Calculated properties

With r²SCAN, we obtain for Mg3Rh2Si3 [Pnma] a principal EFG component Vzz at the Rh site of -4.78 ×10²¹ V/m² and a quadrupole asymmetry parameter for rhodium of 0.74.
With r²SCAN, we obtain for tetragonal RuCo₂Mo [P4/mmm, #123] a principal EFG component Vzz at the Mo site of 0.71 ×10²¹ V/m², a quadrupole asymmetry parameter for molybdenum of 0.00, a magnitude of the Mo quadrupole coupling constant of 0.380 MHz, a Mo NQR frequency ν_NQR (highest line) of 0.114 MHz, a principal EFG component Vzz at the Co site of -1.11 ×10²¹ V/m² and a quadrupole asymmetry parameter for cobalt of 0.88.
Calculations on monoclinic MoGd₂Ba₃O₉ [C2/c, #15] with r²SCAN yield a principal EFG component Vzz at the Gd site of 2.23 ×10²¹ V/m², a quadrupole asymmetry parameter for gadolinium of 0.11, a magnitude of the Gd quadrupole coupling constant of 68.3 MHz, a Gd NQR frequency ν_NQR (highest line) of 34.2 MHz, a principal EFG component Vzz at the Mo site of 1.92 ×10²¹ V/m² and a quadrupole asymmetry parameter for molybdenum of 0.77.
Calculations on Sc5Ge2Bi [I4/mcm] with r²SCAN yield a principal EFG component Vzz at the Ge site of 4.34 ×10²¹ V/m², a quadrupole asymmetry parameter for germanium of 0.47, a magnitude of the Ge quadrupole coupling constant of 20.6 MHz, a Ge NQR frequency ν_NQR (highest line) of 3.36 MHz, a principal EFG component Vzz at the Bi site of 3.33 ×10²¹ V/m² and a quadrupole asymmetry parameter for bismuth of 0.00.
With r²SCAN, we obtain for tetragonal ZnAgBaGe₂ [I4̄m2, #119] a principal EFG component Vzz at the Ba site of 3.31 ×10²¹ V/m², a quadrupole asymmetry parameter for barium of 0.00, a magnitude of the Ba quadrupole coupling constant of 18.9 MHz, a Ba NQR frequency ν_NQR (highest line) of 9.43 MHz, a principal EFG component Vzz at the Ag site of -2.98 ×10²¹ V/m² and a quadrupole asymmetry parameter for silver of 0.00.
With r²SCAN, we obtain for orthorhombic SnAl₂O₅ [Cmcm, #63] a principal EFG component Vzz at the Al site of 1.14 ×10²¹ V/m², a quadrupole asymmetry parameter for aluminum of 0.28, a magnitude of the Al quadrupole coupling constant of 4.03 MHz, an Al NQR frequency ν_NQR (highest line) of 1.19 MHz, a principal EFG component Vzz at the Sn site of 3.46 ×10²¹ V/m² and a quadrupole asymmetry parameter for tin of 0.60.
With r²SCAN, we obtain for Ba2Ag2In [C2/m] a principal EFG component Vzz at the In site of -6.92 ×10²¹ V/m², a quadrupole asymmetry parameter for indium of 0.65, a magnitude of the In quadrupole coupling constant of 129 MHz and an In NQR frequency ν_NQR (highest line) of 20.8 MHz.
With r²SCAN, we obtain for tetragonal Al₆IrCa [P4/mmm, #123] a principal EFG component Vzz at the Ca site of 2.29 ×10²¹ V/m², a quadrupole asymmetry parameter for calcium of 0.00, a magnitude of the Ca quadrupole coupling constant of 2.25 MHz and a Ca NQR frequency ν_NQR (highest line) of 0.483 MHz.
With r²SCAN, we obtain for orthorhombic AlGa₅La₆ [Immm, #71] a principal EFG component Vzz at the Al site of -0.15 ×10²¹ V/m², a quadrupole asymmetry parameter for aluminum of 0.42, a magnitude of the Al quadrupole coupling constant of 0.531 MHz and an Al NQR frequency ν_NQR (highest line) of 0.154 MHz.
Calculations on ZrNiAl4 [Cmcm] with r²SCAN yield a principal EFG component Vzz at the Zr site of 5.59 ×10²¹ V/m², a quadrupole asymmetry parameter for zirconium of 0.50, a magnitude of the Zr quadrupole coupling constant of 23.8 MHz, a Zr NQR frequency ν_NQR (highest line) of 6.84 MHz, a principal EFG component Vzz at the Ni site of 2.60 ×10²¹ V/m² and a quadrupole asymmetry parameter for nickel of 0.92.
Calculations on hexagonal Al₆Ga₂Ir [P6̄2m, #189] with r²SCAN yield a principal EFG component Vzz at the Ga site of 7.21 ×10²¹ V/m², a quadrupole asymmetry parameter for gallium of 0.01, a magnitude of the Ga quadrupole coupling constant of 29.8 MHz and a Ga NQR frequency ν_NQR (highest line) of 14.9 MHz.
Calculations on cubic InNaK₂F₆ [Fm3̄m, #225] with r²SCAN yield a principal EFG component Vzz at the K site of 0.00 ×10²¹ V/m², a principal EFG component Vzz at the Na site of 0.00 ×10²¹ V/m², a principal EFG component Vzz at the In site of 0.00 ×10²¹ V/m², a principal EFG component Vzz at the F site of 6.29 ×10²¹ V/m² and a quadrupole asymmetry parameter for fluorine of 0.00.
Calculations on perovskite terbium chromite with r²SCAN+U yield a principal EFG component Vzz at the Cr site of 0.84 ×10²¹ V/m², a quadrupole asymmetry parameter for chromium of 0.77, a magnitude of the Cr quadrupole coupling constant of 3.05 MHz and a Cr NQR frequency ν_NQR (highest line) of 1.67 MHz.
With r²SCAN, we obtain for tetragonal GaPt₂MgSr [I4̄m2, #119] a principal EFG component Vzz at the Sr site of 6.50 ×10²¹ V/m², a quadrupole asymmetry parameter for strontium of 0.00, a magnitude of the Sr quadrupole coupling constant of 47.9 MHz, a Sr NQR frequency ν_NQR (highest line) of 7.98 MHz, a principal EFG component Vzz at the Mg site of 0.37 ×10²¹ V/m² and a quadrupole asymmetry parameter for magnesium of 0.00.
Calculations on tetragonal Y₄SiAs₂Se [I4̄m2, #119] with r²SCAN yield a principal EFG component Vzz at the Si site of -0.68 ×10²¹ V/m², a quadrupole asymmetry parameter for silicon of 0.00, a principal EFG component Vzz at the Se site of -0.75 ×10²¹ V/m² and a quadrupole asymmetry parameter for selenium of 0.00.
With r²SCAN, we obtain for orthorhombic Ti₃NTe [Cmcm, #63] a principal EFG component Vzz at the N site of -1.61 ×10²¹ V/m², a quadrupole asymmetry parameter for nitrogen of 0.30, a magnitude of the N quadrupole coupling constant of 0.797 MHz, a N NQR frequency ν_NQR (highest line) of 0.658 MHz, a principal EFG component Vzz at the Te site of -11.0 ×10²¹ V/m² and a quadrupole asymmetry parameter for tellurium of 0.66.
With r²SCAN+U, we obtain for BiFeO4 [Cmmm] a principal EFG component Vzz at the Bi site of 22.8 ×10²¹ V/m², a quadrupole asymmetry parameter for bismuth of 0.81, a magnitude of the Bi quadrupole coupling constant of 232 MHz, a Bi NQR frequency ν_NQR (highest line) of 36.6 MHz, a principal EFG component Vzz at the Fe site of 3.26 ×10²¹ V/m² and a quadrupole asymmetry parameter for iron of 0.84.
With r²SCAN+rVV10, we obtain for CsCeS2 [R-3m] a principal EFG component Vzz at the Cs site of -14.5 ×10²¹ V/m², a quadrupole asymmetry parameter for cesium of 0.00, a magnitude of the Cs quadrupole coupling constant of 1.20 MHz, a Cs NQR frequency ν_NQR (highest line) of 0.258 MHz, a principal EFG component Vzz at the S site of 0.22 ×10²¹ V/m² and a quadrupole asymmetry parameter for sulfur of 0.00.
Calculations on La2OSeF2 [R-3m] with r²SCAN yield a principal EFG component Vzz at the O site of -1.67 ×10²¹ V/m², a quadrupole asymmetry parameter for oxygen of 0.00, a magnitude of the O quadrupole coupling constant of 1.03 MHz, an O NQR frequency ν_NQR (highest line) of 0.310 MHz, a principal EFG component Vzz at the Se site of 1.69 ×10²¹ V/m² and a quadrupole asymmetry parameter for selenium of 0.00.
With r²SCAN, we obtain for orthorhombic LaSiAs₃ [Pbca, #61] a principal EFG component Vzz at the La site of 4.85 ×10²¹ V/m², a quadrupole asymmetry parameter for lanthanum of 0.40, a magnitude of the La quadrupole coupling constant of 24.2 MHz, a La NQR frequency ν_NQR (highest line) of 5.09 MHz, a principal EFG component Vzz at the Si site of -2.15 ×10²¹ V/m² and a quadrupole asymmetry parameter for silicon of 0.62.
With r²SCAN+rVV10, we obtain for AgBiP2S6 [P-1] a principal EFG component Vzz at the Ag site of -6.66 ×10²¹ V/m², a quadrupole asymmetry parameter for silver of 0.58, a principal EFG component Vzz at the Bi site of -12.1 ×10²¹ V/m², a quadrupole asymmetry parameter for bismuth of 0.09, a magnitude of the Bi quadrupole coupling constant of 124 MHz and a Bi NQR frequency ν_NQR (highest line) of 20.6 MHz.
With r²SCAN+U, we obtain for triclinic Mn₂NbV₃P₆O₂₄ [P1, #1] a principal EFG component Vzz at the Nb site of 1.57 ×10²¹ V/m², a quadrupole asymmetry parameter for niobium of 0.85, a magnitude of the Nb quadrupole coupling constant of 12.1 MHz and a Nb NQR frequency ν_NQR (highest line) of 1.90 MHz.
With r²SCAN+rVV10, we obtain for tetragonal SnBiTlBr₆ [P4₂nm, #102] a principal EFG component Vzz at the Sn site of -2.24 ×10²¹ V/m² and a quadrupole asymmetry parameter for tin of 0.76.
Calculations on ScZrFeCo [P4mm] with r²SCAN yield a principal EFG component Vzz at the Sc site of 0.26 ×10²¹ V/m², a quadrupole asymmetry parameter for scandium of 0.00, a magnitude of the Sc quadrupole coupling constant of 1.37 MHz, a Sc NQR frequency ν_NQR (highest line) of 0.293 MHz, a principal EFG component Vzz at the Zr site of 3.68 ×10²¹ V/m² and a quadrupole asymmetry parameter for zirconium of 0.00.